Calculated properties

HfO2 (space group Pmn21)
functional: HSE06
unit cell volume: 65.69 Å³
number of formula units Z: 2

TiTa<sub>2</sub>Al (space group P4/mmm)
functional: r²SCAN
unit cell volume: 67.76 Å³
number of formula units Z: 1
volume per atom: 16.94 Å³

GdCo<sub>2</sub>Ge<sub>2</sub> (space group I4/mmm)
functional: PET-OMat-S (machine-learned potential)
unit cell volume: 161.7 Å³
number of atoms in the cell: 10
volume per atom: 16.17 Å³

PbHg2SSe2 (space group Cmc21)
functional: PET-MAD-S 1.6 (machine-learned potential)
unit cell volume (Z = 4): 748.6 Å³

Sr<sub>2</sub>Ga<sub>2</sub>Al<sub>2</sub>TeS<sub>7</sub> (space group Cm)
functional: r²SCAN
unit cell volume: 698.8 Å³
number of formula units Z: 2
volume per atom: 24.96 Å³

tetragonal SiS2 (space group I-42d)
functional: GGA-PBEsol
unit cell volume (Z = 4): 260.7 Å³
volume per atom: 21.73 Å³

PtAu (space group Pmmn)
functional: GGA-PBEsol
unit cell volume: 63.93 Å³
number of formula units Z: 2

PaOs<sub>4</sub>B<sub>4</sub> (space group P4<sub>2</sub>/n)
functional: r²SCAN
unit cell volume (18 atoms): 225.7 Å³

ClO2F (space group Cm)
functional: r²SCAN+rVV10
unit cell volume: 132.4 Å³
number of formula units Z: 2

Cs<sub>4</sub>CdPb<sub>3</sub>Br<sub>12</sub> (space group Im-3m)
functional: PET-OMat-S (machine-learned potential)
unit cell volume (Z = 2): 1652 Å³
volume per atom: 41.29 Å³

β-NaFeO2-type zinc germanium dinitride
functional: r²SCAN
unit cell volume (Z = 4): 182.2 Å³
volume per atom: 11.39 Å³

Ti<sub>4</sub>PtCu (space group Cmmm)
functional: r²SCAN+SOC
unit cell volume: 186.6 Å³
number of atoms in the cell: 12
volume per atom: 15.55 Å³

La<sub>4</sub>Pt<sub>3</sub> (space group R-3c)
functional: r²SCAN
unit cell volume (hexagonal axes, 42 atoms): 1171 Å³
volume per atom: 27.89 Å³

TiMo (space group Cmmm)
functional: LDA
unit cell volume (Z = 2): 59.84 Å³
volume per atom: 14.96 Å³

CuPt-ordered Ga<sub>0.5</sub>Al<sub>0.5</sub>As
functional: PET-OMAD-S+D3(BJ) (machine-learned potential)
unit cell volume (hexagonal axes, 12 atoms): 265.7 Å³
volume per atom: 22.14 Å³

Ga<sub>2</sub>B<sub>3</sub> (space group P-3m1)
functional: r²SCAN
unit cell volume: 244.8 Å³
number of formula units Z: 4

Ga<sub>2</sub>AsBi (space group P-4m2)
functional: r²SCAN
unit cell volume: 108.5 Å³
number of formula units Z: 1
volume per atom: 27.13 Å³

GeSb<sub>2</sub>Se<sub>2</sub>Te<sub>2</sub> (space group R-3m)
functional: LDA
unit cell volume (hexagonal axes, 21 atoms): 547.8 Å³

Sr<sub>2</sub>HfPbO<sub>6</sub> (space group Fm-3m)
functional: r²SCAN
unit cell volume: 579.4 Å³
number of atoms in the cell: 40
volume per atom: 14.49 Å³

rock-salt zirconium mononitride (space group Fm-3m)
functional: HSE06
unit cell volume (Z = 4): 94.96 Å³

Mg4In4Ge (space group Cm)
functional: GGA-PBEsol
unit cell volume (Z = 2): 399.0 Å³

GeHfO<sub>3</sub> (space group Pm-3m)
functional: MACE-MPA-0 (machine-learned potential)
unit cell volume (Z = 1): 69.08 Å³

ordered Mg<sub>0.75</sub>Zn<sub>0.25</sub>Se (space group Amm2)
functional: CHGNet 0.3.0 (machine-learned potential)
unit cell volume: 436.2 Å³
number of atoms in the cell: 16
volume per atom: 27.26 Å³

Ga13N2 (space group R-3m)
functional: r²SCAN
unit cell volume (hexagonal axes, 45 atoms): 863.0 Å³

Y<sub>2</sub>OsIr<sub>3</sub> (space group R-3m)
functional: r²SCAN
unit cell volume (hexagonal axes, 18 atoms): 321.8 Å³
volume per atom: 17.88 Å³

Hg3Be3Se4Te2 (space group P3m1)
functional: GGA-PBEsol
unit cell volume (Z = 1): 290.5 Å³

Ba2Ga3Ge (space group Imm2)
functional: GGA-PBEsol
unit cell volume: 328.6 Å³
number of atoms in the cell: 12

HfTaGaC (space group P-3m1)
functional: r²SCAN
unit cell volume: 121.1 Å³
number of formula units Z: 2
volume per atom: 15.14 Å³

Al<sub>17</sub>Mo<sub>4</sub>S<sub>32</sub> (space group R3m)
functional: r²SCAN
unit cell volume (hexagonal axes, Z = 3): 2902 Å³
volume per atom: 18.25 Å³

In2GaAlO6 (space group P-6m2)
functional: GGA-PBEsol
unit cell volume (10 atoms): 112.1 Å³

Hf<sub>2</sub>ZrC<sub>2</sub>N (space group P-3m1)
functional: GGA-PBEsol
unit cell volume (6 atoms): 72.95 Å³
volume per atom: 12.16 Å³

CuRu<sub>4</sub>Ni<sub>3</sub> (space group P2/m)
functional: LDA
unit cell volume (8 atoms): 95.20 Å³